| crystal | symmetry | method | result |
|---|---|---|---|
| Ni4Re | I4/m | PBE | unit cell volume 115.3 Å³; number of formula units Z 2; volume per atom 11.53 Å³ |
| AlSc5N6 | P-3m1 | PBEsol | unit cell volume 128.1 Å³; number of atoms in the cell 12 |
| AgScP2Se6 | P-31c | MACE-MPA-0+D3(BJ) (machine-learned potential) | unit cell volume 465.4 Å³; number of formula units Z 2 |
| WAc2N4 | C2/m | r2SCAN | unit cell volume (Z = 4) 486.1 Å³ |
| ZrO2 | I41/acd | r2SCAN | unit cell volume 264.2 Å³; number of formula units Z 8 |
| Lu2Ba2O5 | Ima2 | r²SCANh | unit cell volume (Z = 4) 639.0 Å³; volume per atom 17.75 Å³ |
| Ga2ZnLiSc4 | P4/mmm | PBEsol | unit cell volume (8 atoms) 146.5 Å³ |
| 1T-NiTe2 | P-3m1 | r²SCANh | unit cell volume (Z = 1) 69.51 Å³; volume per atom 23.17 Å³ |